First-principles data

Within r2SCAN, YScTi2B8 (yttrium scandium titanium boride) [P6/mmm] (spin-orbit: if heavy) is found to have a r2SCAN resistivity of a square wire of width 8 nm at 300 K, including any spin-orbit correction of 18.6 uOhm cm.